Simulation summary

| compound | symmetry | theory | result |
|---|---|---|---|
| Ga1 In3 Se4 | #97 | PET-OMAD-S (machine-learned potential) | cell volume 405.4 Å³; number of formula units Z 2; volume per atom 25.34 Å³ |
| Sn1 Te3 Tl4 | #166 | r2SCAN+rVV10 | cell volume (hexagonal axes) 834.0 Å³; number of formula units Z 3; volume per atom 34.75 Å³ |
| Nb1 Se3 | #11 | r2SCAN+D3 | cell volume V 518.4 Å³; number of formula units Z 6 |
| Ca3 N6 Y1 Zr2 | #12 | PET-MAD-S 1.6 (machine-learned potential) | conventional cell volume 331.3 Å³; number of atoms in the cell 24; volume per atom 13.80 Å³ |
| Zn2PdO4 | P4122 | r2SCAN | cell volume V (Z = 4) 306.9 Å³; volume per atom 10.96 Å³ |
| I1 K1 Pt1 S6 | #149 | PET-MAD-S 1.6 (machine-learned potential) | volume of the unit cell 252.5 Å³; number of formula units Z 1 |
| CaLu2HfSe6 | Cmcm | r2SCAN | volume of the unit cell (40 atoms) 1129 Å³ |
| Cr3 Ta4 | #191 | SevenNet-l3i5 (machine-learned potential) | cell volume (7 atoms) 109.9 Å³ |
| palmierite-type Ba3Nb2O8 | R-3m | r2SCAN0 | volume of the unit cell (hexagonal axes, Z = 3) 672.0 Å³ |
| Nb3 P1 | #86 | r2SCAN | conventional cell volume (32 atoms) 526.1 Å³ |
| Cl1 N1 Zr2 | #164 | r2SCAN+rVV10 | volume of the conventional unit cell (Z = 2) 137.4 Å³; volume per atom 17.18 Å³ |
| EuAmV2O8 | I-4m2 | r2SCAN | cell volume (Z = 2) 338.6 Å³ |
| Bi2Te3-type In2Te3 | - | HSE06+D3(BJ) | unit-cell volume (hexagonal axes) 433.9 Å³; number of formula units Z 3 |
| As6 Nb3 P2 Ta1 | #8 | MACE-MPA-0 (machine-learned potential) | cell volume (24 atoms) 422.9 Å³ |
| KAmNb4O12 | Amm2 | r2SCAN | cell volume V (Z = 2) 487.8 Å³; volume per atom 13.55 Å³ |
| Cu2 Hg1 S4 Sn1 | #121 | PBEsol | unit cell volume 334.1 Å³; number of formula units Z 2 |
| Br5 In1 Sn2 | #140 | r2SCAN+rVV10 | volume of the conventional unit cell 974.4 Å³; number of formula units Z 4; volume per atom 30.45 Å³ |
| AgSe2NbO7 | Cmcm | r2SCAN+D3(BJ) | unit-cell volume (44 atoms) 605.3 Å³ |
| Ga3 Tl5 | #12 | PBEsol | volume of the conventional unit cell 397.9 Å³; number of atoms in the cell 16 |
| Cu1 In2 Zn1 | #194 | HSEsol | volume of the conventional unit cell 155.4 Å³; number of formula units Z 2 |
| Au5 Cu1 | #12 | PET-OMat-S (machine-learned potential) | volume of the unit cell 204.2 Å³; number of atoms in the cell 12 |
| As1 Hg1 I1 Zn1 | #156 | PBE+D3(BJ) | cell volume (Z = 1) 117.1 Å³; volume per atom 29.28 Å³ |
| N1 Ti1 | - | PBE0 | conventional cell volume (Z = 4) 74.40 Å³ |
| C1 Si1 | #194 | MACE-MPA-0 (machine-learned potential) | volume of the unit cell (Z = 2) 36.25 Å³ |